FeGa (space group Pm3̄m)
functional: rev-vdW-DF2
unit-cell volume (2 atoms): 23.72 Å³

Ti6MoFe (space group I4/mmm)
functional: r²SCAN
unit cell volume (Z = 2): 253.0 Å³

Rb3AcBi2S6 (space group C2/m)
functional: r²SCAN+rVV10
unit-cell volume: 712.6 Å³
number of atoms in the cell: 24

Ti₅Ta (space group P6̄2m)
functional: HSE
unit-cell volume (Z = 1): 104.5 Å³

Ga₂AsP (space group Pmc2₁)
functional: PET-OMAD-S+D3(BJ) (machine-learned potential)
volume of the unit cell: 165.6 Å³
number of formula units Z: 2

Al₃GaP₂Sb₂ (space group Pm)
functional: r²SCAN
volume of the unit cell (8 atoms): 196.3 Å³

Nb₂SbS₂ (space group P2₁/m)
functional: r²SCAN
unit cell volume (Z = 2): 208.3 Å³

Ac2O3 (space group P-3m1)
functional: HSE
volume of the unit cell: 91.00 Å³
number of atoms in the cell: 5

GaS (space group R3̄m)
functional: r²SCAN+rVV10
unit-cell volume (hexagonal axes, 12 atoms): 259.3 Å³

Ag₂SiSTe₂ (space group Cmc2₁)
functional: PET-OMat-S (machine-learned potential)
cell volume (24 atoms): 660.7 Å³

BaSrZr₂O₆ (space group P4/mmm)
functional: PET-OMat-S (machine-learned potential)
cell volume: 148.6 Å³
number of formula units Z: 1

SnSiO₄ (space group Cc)
functional: GGA-PBEsol
unit-cell volume: 399.2 Å³
number of formula units Z: 4

2H-GaSb
functional: LDA
volume of the unit cell (Z = 2): 112.1 Å³

YOsB₄ (space group Pbam)
functional: r²SCAN+rVV10
unit cell volume: 243.6 Å³
number of atoms in the cell: 24

HfBeSi (space group P6₃/mmc)
functional: r²SCAN+rVV10
unit-cell volume (6 atoms): 83.52 Å³
volume per atom: 13.92 Å³

Pm4SmN5 (space group I4)
functional: r²SCAN
cell volume V (20 atoms): 330.2 Å³